| compound | symmetry | method | remark | net moment [μB per formula unit] |
|---|---|---|---|---|
| Pt₇Co | Fm3̄m | WC | doubtful | 3.60 |
| LaIr3Si2 | P6/mmm | r2SCAN meta-GGA | - | 0.00 |
| Re₆Fe₆AlGa₃ | Fmm2 | r2SCAN meta-GGA | another spin order may be lower | 16.08 |
| Ni₂SnO₄ | Fd3̄m | r2SCAN+U | - | 0.00 |
| Mn₅Ga₂Si | I4/mmm | r2SCAN meta-GGA | the magnetic order is undecided | 6.71 |
| V₂Rh₃Pt₃ | Pm | r2SCAN meta-GGA | - | 0.05 |
| PdSnS₃ | Pbam | r2SCAN+rVV10 | - | 0.00 |
| lithium tetrathiophosphate | Cm | r2SCAN meta-GGA | - | 0.00 |
| Cs2NiCl5 | I4mm | optPBE-vdW | another spin order may be lower | 1.00 |
| Li₂RhSn | F4̄3m | DFT (PBEsol) | - | 0.00 |
| ReFe₂Al | F4̄3m | SCAN | doubtful; another spin order may be lower | 3.84 |
| nickel(II) metavanadate | P2₁/c | r2SCAN meta-GGA | - | 0.00 |
| pyrite-type manganese diselenide | - | r2SCAN+D4 | in its own antiferromagnetic order | 0.00 |
| Au(BF₄)F | P4/n | r2SCAN meta-GGA | - | 0.00 |
| NpAlB₄ | Pbam | r2SCAN meta-GGA | the magnetic order is undecided | 0.00 |
| Ta2FeB2 | Immm | r2SCAN meta-GGA | - | 2.03 |
| LaCuCr₃O₈ | P3m1 | PBE+U | another spin order may be lower | 6.01 |
| Co₃GaSn₂ | P6/mmm | r2SCAN meta-GGA | - | 0.00 |
| Na₂Ni₃O₆ | C2/m | r2SCAN meta-GGA | the magnetic order is undecided | 2.00 |
| Hg₂SCl₂ | I4̄2d | r2SCAN meta-GGA | - | 0.00 |
| SrRh3Tl5 | P6/mmm | r2SCAN meta-GGA | the magnetic order is undecided | 0.76 |
| Ni₇Ag | Fm3̄m | r2SCAN meta-GGA | another spin order may be lower | 4.92 |
| BaSr₂As₂ | P3̄m1 | r2SCAN meta-GGA | - | 0.00 |
| Eu₂Ag₇Zn₂In₈ | C2/m | r2SCAN meta-GGA | - | 0.00 |
| ZrNbMn₂ | P4/mmm | DFT-LDA | - | 0.00 |
| BaSrFe₄O₈ | P31m | r2SCAN meta-GGA | - | 0.00 |
| Cr₃CoRh₄ | I4/mmm | r2SCAN meta-GGA | - | 0.00 |
| CeCoIn5 | P4/mmm | optB88-vdW | in its own antiferromagnetic order | 0.00 |
| Mg₈Ni₃In | P3̄c1 | DFT (PBE) | - | 0.00 |
| CoCu₂Al | R3̄m | DFT (PBE) | another spin order may be lower | 1.65 |
| Th2Ru2In | Cmmm | DFT (PBEsol) | - | 0.00 |
| Sr₄Al₅ | P3̄m1 | r2SCAN meta-GGA | - | 0.00 |